Computed values

Ba₃GeO₅ (R3m) by DFT-r2SCAN → nearest neighbours (Ge–O) 1.76 Å, nearest neighbours (Ba–O) 2.67 Å
Ac₆SbO₁₂ (R3̄) by DFT-r2SCAN → nearest neighbours (Sb–O) 2.04 Å, nearest neighbours (Ac–O) 2.43 Å
TiSeS (P2₁/m) by r²SCAN+rVV10 → nearest neighbours (Ti–S) 2.41 Å, nearest neighbours (Ti–Se) 2.54 Å
Mn₂Co (I4/mmm) by DFT-r2SCAN → nearest neighbours (Mn–Co) 2.51 Å
Y₂Rh₅Ga₄ (Fmmm) by DFT-r2SCAN → nearest neighbours (Rh–Ga) 2.41 Å, nearest neighbours (Y–Ga) 3.20 Å
Ni2NbSn (Fm-3m) by DFT-r2SCAN → nearest neighbours (Ni–Nb) 2.66 Å, nearest neighbours (Ni–Sn) 2.66 Å
BaPd₂Si₂ (Cmcm) by DFT-r2SCAN → nearest neighbours (Pd–Si) 2.40 Å, nearest neighbours (Ba–Si) 3.40 Å
NbSbO5 (C2/c) by DFT-r2SCAN → nearest neighbours (Nb–O) 1.89 Å, nearest neighbours (Sb–O) 1.94 Å
Ga₂SBr₂ (P2₁/m) by r²SCAN+rVV10 → nearest neighbours (Ga–S) 2.20 Å, nearest neighbours (Ga–Br) 2.52 Å
Rb₂KCdCl₅ (Immm) by r²SCAN+rVV10 → nearest neighbours (Cd–Cl) 2.52 Å, nearest neighbours (Rb–Cl) 3.18 Å, nearest neighbours (K–Cl) 3.63 Å
RbTaOBr2Cl2 (C2) by r²SCAN+rVV10 → nearest neighbours (Ta–O) 1.82 Å, nearest neighbours (Ta–Cl) 2.40 Å, nearest neighbours (Ta–Br) 2.54 Å, nearest neighbours (Rb–Cl) 3.31 Å
Y₅ScAg₆ (Cmmm) by DFT-r2SCAN → nearest neighbours (Sc–Ag) 3.01 Å, nearest neighbours (Y–Ag) 3.05 Å
Mn13Cr3O32 (C2/m) by r²SCAN+U → nearest neighbours (Mn–O) 1.90 Å, nearest neighbours (Cr–O) 1.91 Å
KAgBr₄ (C2/c) by r²SCAN+rVV10 → nearest neighbours (Ag–Br) 2.45 Å, nearest neighbours (K–Br) 3.40 Å
CaRhGa₂ (Cmcm) by DFT-r2SCAN → nearest neighbours (Rh–Ga) 2.54 Å, nearest neighbours (Ca–Rh) 2.86 Å
NpI3 (Cmcm) by r²SCAN+rVV10 → nearest neighbours (Np–I) 3.13 Å
(PH₄)(HI₂) (Cm) by r²SCAN+rVV10 → nearest neighbours (P–H) 1.39 Å, nearest neighbours (H–I) 1.86 Å
Zr₆Zn₅Ga (Immm) by DFT-r2SCAN → nearest neighbours (Zr–Zn) 2.85 Å, nearest neighbours (Zr–Ga) 2.88 Å
Li₃BaP₂ (C2/m) by DFT-r2SCAN → nearest neighbours (P–P) 2.25 Å, nearest neighbours (Li–P) 2.51 Å, nearest neighbours (Li–Li) 2.62 Å, nearest neighbours (Ba–P) 3.23 Å
Hf₃Mn₄Ge₄ (Immm) by DFT-r2SCAN → nearest neighbours (Mn–Ge) 2.43 Å, nearest neighbours (Hf–Ge) 2.84 Å
Re4Xe3O10F14 (P-1) by r²SCAN+rVV10 → nearest neighbours (Re–O) 1.67 Å, nearest neighbours (Re–F) 1.85 Å, nearest neighbours (Xe–O) 1.98 Å
Sr₄SbPBr₂ (P2/m) by r²SCAN+rVV10 → nearest neighbours (Sr–P) 3.02 Å, nearest neighbours (Sr–Sb) 3.17 Å, nearest neighbours (Sr–Br) 3.31 Å
Mg₁₆IrAl₁₂ (Cm) by DFT-r2SCAN → nearest neighbours (Ir–Al) 2.55 Å, nearest neighbours (Al–Al) 2.63 Å, nearest neighbours (Mg–Ir) 2.76 Å, nearest neighbours (Mg–Al) 2.80 Å
BaSr₃Ag (Cm) by DFT-r2SCAN → nearest neighbours (Sr–Ag) 3.24 Å, nearest neighbours (Ba–Ag) 3.42 Å
PdPt₂Br₆ (C2/c) by r²SCAN+rVV10 → nearest neighbours (Pt–Br) 2.42 Å, nearest neighbours (Pd–Br) 2.46 Å
Mn₂Ni₃Al (P3̄m1) by DFT-r2SCAN → nearest neighbours (Ni–Al) 2.49 Å, nearest neighbours (Mn–Ni) 2.50 Å
Ca4PtGa (C2/c) by DFT-r2SCAN → nearest neighbours (Ca–Pt) 2.95 Å, nearest neighbours (Ca–Ga) 3.13 Å
NaTl₂HoI₆ (R3) by r²SCAN+rVV10 → nearest neighbours (Ho–I) 2.99 Å, nearest neighbours (Na–I) 3.11 Å, nearest neighbours (Tl–I) 3.47 Å
Ca8Rh2Ir (Cm) by DFT-r2SCAN → nearest neighbours (Ca–Rh) 2.80 Å, nearest neighbours (Ca–Ir) 2.92 Å
Ba₄BiBr₃ (Cmmm) by r²SCAN+rVV10 → nearest neighbours (Ba–Br) 3.35 Å, nearest neighbours (Ba–Bi) 3.38 Å
SrAuTeO₆ (C2) by DFT-r2SCAN → nearest neighbours (Te–O) 1.90 Å, nearest neighbours (Au–O) 2.01 Å, nearest neighbours (Sr–O) 2.52 Å
YZr₂Rh (Immm) by DFT-r2SCAN → nearest neighbours (Zr–Rh) 2.77 Å, nearest neighbours (Y–Rh) 3.04 Å